Simulation summary

Compound & Symmetry & Method & Remark & Result \\
\hline
Na$_2$Mn$_2$Cl$_3$F$_3$ & R32 & r2SCAN & - & largest altermagnetic splitting between spin-up and spin-down bands 0.05 eV; average AM spin splitting 0.011 eV; energy of the lowest non-altermagnetic order relative to the lowest altermagnetic order 7.0 meV per magnetic atom \\
K$_3$BaVS$_5$ & P6$_3$mc & HSE06 & - & calculated E$_g$^dir 0.91 eV \\
Zr$_2$CuZn$_3$ & P6/mmm & r2SCAN & the magnetic order is undecided & absolute value of the spin polarization at E$_F$ 15 %; energy by which FM order is favored over the best competing order 1 meV per magnetic atom \\
AgCu$_2$Sn & P2$_1$/m & PBE+D3(BJ) & - & calculated VBM–CBM gap 0.0 eV \\